{"formula": "rhombohedral MgZnTe2", "sg": "R3m", "xc": "PET-OMAD-S (machine-learned potential)", "volume of the conventional unit cell (hexagonal axes) [Å³]": 367.2, "number of formula units Z": 3, "volume per atom [Å³]": 30.60}
{"formula": "hexagonal CaZnGa", "sg": "P63/mmc", "xc": "LDA", "unit cell volume (6 atoms) [Å³]": 116.7}
{"formula": "tetragonal MgZnSe2", "sg": "P-4m2", "xc": "PET-OMAD-S (machine-learned potential)", "cell volume V (4 atoms) [Å³]": 96.90}
{"formula": "cubic LuIr2", "sg": "Fd-3m", "xc": "SCAN", "volume of the conventional unit cell [Å³]": 405.1, "number of formula units Z": 8}
{"formula": "rhombohedral MgCdHg2Se4", "sg": "R3m", "xc": "r²SCAN", "unit cell volume (hexagonal axes, 24 atoms) [Å³]": 686.4}
{"formula": "Cu2AuGeSe4", "sg": "I-42m", "xc": "r²SCAN", "volume of the unit cell [Å³]": 357.1, "number of atoms in the cell": 16}
{"formula": "monoclinic SbGaO3", "sg": "Cm", "xc": "MACE-MPA-0 (machine-learned potential)", "cell volume [Å³]": 139.6, "number of atoms in the cell": 10, "volume per atom [Å³]": 13.96}
{"formula": "PtSb2", "sg": "P-3m1", "xc": "PBE+D3(BJ)", "unit-cell volume (3 atoms) [Å³]": 69.25, "volume per atom [Å³]": 23.08}
{"formula": "monoclinic NbWSi4", "sg": "C2/m", "xc": "PBE", "unit cell volume [Å³]": 170.9, "number of atoms in the cell": 12}
{"formula": "rhombohedral CuSbF6", "sg": "R-3", "xc": "r²SCAN", "unit-cell volume (hexagonal axes, Z = 3) [Å³]": 356.7, "volume per atom [Å³]": 14.86}
{"formula": "tetragonal FeIr3PtNi3", "sg": "P-4m2", "xc": "PBE", "cell volume V (Z = 1) [Å³]": 104.1, "volume per atom [Å³]": 13.02}
{"formula": "tetragonal K2Na", "sg": "P42/mnm", "xc": "r²SCAN", "unit cell volume [Å³]": 1855, "number of formula units Z": 10, "volume per atom [Å³]": 61.82}
{"formula": "monoclinic Ag2InGaO4", "sg": "P2/m", "xc": "HSE06", "unit-cell volume [Å³]": 107.0, "number of formula units Z": 1, "volume per atom [Å³]": 13.38}
{"formula": "tetragonal HfTi3Ir4", "sg": "I4/mmm", "xc": "r²SCAN", "cell volume [Å³]": 248.0, "number of formula units Z": 2}
{"formula": "rhombohedral Mg4ZnS5", "sg": "R-3m", "xc": "r²SCAN", "cell volume (hexagonal axes) [Å³]": 520.0, "number of atoms in the cell": 30}
{"formula": "monoclinic Ta3SbN4O4", "sg": "Cm", "xc": "PET-OMat-S (machine-learned potential)", "unit cell volume (24 atoms) [Å³]": 331.5}